Sc4AsTe3 (Cmmm, no. 65) by r2SCAN -> ρλ along the worst axis 31.7 ×10⁻¹⁶ Ω m²
YFeGa5 (P4/mmm) by r2SCAN -> ρλ along the worst axis 30.4 ×10⁻¹⁶ Ω m²
ordered Sr0.25Ca0.75Pd2 (R3m, no. 160) by r2SCAN -> ρλ along the worst axis 20.2 ×10⁻¹⁶ Ω m²
BaMg6 (Pnma, no. 62) by r2SCAN -> ρλ along the worst axis 41.3 ×10⁻¹⁶ Ω m²
Sr2AuGe2 (C2/m, no. 12) by r2SCAN -> ρλ along the worst axis 73.7 ×10⁻¹⁶ Ω m²
Y3Fe2Sn4 (P-1, no. 2) by r2SCAN -> ρλ along the worst axis 56.5 ×10⁻¹⁶ Ω m²
Ti4PdZn5 (P4/mmm, no. 123) by r2SCAN -> ρλ along the worst axis 77.5 ×10⁻¹⁶ Ω m²
MgGaSi (Pnma, no. 62) by r2SCAN -> ρλ along the worst axis 35.7 ×10⁻¹⁶ Ω m²
ScNiRu (Imma, no. 74) by r2SCAN -> ρλ along the worst axis 19.0 ×10⁻¹⁶ Ω m²
LaMg10Zn2 (Fmmm) by r2SCAN -> ρλ along the worst axis 29.6 ×10⁻¹⁶ Ω m²
Ba2Cu3AgAs4 (P-4m2) by r2SCAN -> ρλ along the worst axis 59.2 ×10⁻¹⁶ Ω m²
LaMg11In (C2/m, no. 12) by r2SCAN -> ρλ along the worst axis 25.6 ×10⁻¹⁶ Ω m²
SmNi2Si2 (I4/mmm) by r2SCAN -> ρλ along the worst axis 11.9 ×10⁻¹⁶ Ω m²
MnRh2Pt (I-4m2, no. 119) by r2SCAN -> ρλ along the worst axis 16.3 ×10⁻¹⁶ Ω m²
TiCo2Al3 (P4/mmm) by r2SCAN -> ρλ along the worst axis 24.5 ×10⁻¹⁶ Ω m²
CoPd3In2Se6 (P-3m1, no. 164) by r2SCAN -> ρλ along the worst axis 39.2 ×10⁻¹⁶ Ω m²
Ni12GaSb3 (P4/mmm) by r2SCAN -> ρλ along the worst axis 34.0 ×10⁻¹⁶ Ω m²
LaCoRuO6 (P312, no. 149) by r2SCAN+U -> ρλ along the worst axis 48.0 ×10⁻¹⁶ Ω m², degree of transport spin polarisation 100 %
Ti3Cu4Si6 (I4/mmm, no. 139) by r2SCAN -> ρλ along the worst axis 45.4 ×10⁻¹⁶ Ω m²
zirconium nickel stannide (P63mc, no. 186) by r2SCAN -> ρλ along the worst axis 113 ×10⁻¹⁶ Ω m²
Sc2Zn16Ga (R3m) by r2SCAN -> ρλ along the worst axis 22.0 ×10⁻¹⁶ Ω m²
La2MgAg3Zn4 (P-4m2, no. 115) by r2SCAN -> ρλ along the worst axis 16.2 ×10⁻¹⁶ Ω m²
CaFeAgP (P4/nmm) by r2SCAN -> ρλ along the worst axis 54.8 ×10⁻¹⁶ Ω m²
YbGa2Al2 (I4/mmm, no. 139) by r2SCAN -> ρλ along the worst axis 25.9 ×10⁻¹⁶ Ω m²